First-principles data

We ran r2SCAN meta-GGA on Ag<sub>5</sub>Mn<sub>4</sub>Ga<sub>5</sub>CrTe<sub>15</sub> in Cm (temperature: 300) (remark: without scattering by spins) and found that its Tr(κ<sub>L</sub>)/3 of the isotopically pure material at 300 K (BTE, r2SCAN functional) is 1.17 W/(m K), its phononic thermal conductivity κ<sub>ph</sub> parallel to the crystallographic a axis at 300 K from the BTE at the r2SCAN level is 1.27 W/(m K), its r2SCAN lattice thermal conductivity κ<sub>L</sub> in the b direction at 300 K from the phonon Boltzmann equation is 0.93 W/(m K) and its κ<sub>L</sub> along c at 300 K (r2SCAN-BTE) is 1.29 W/(m K).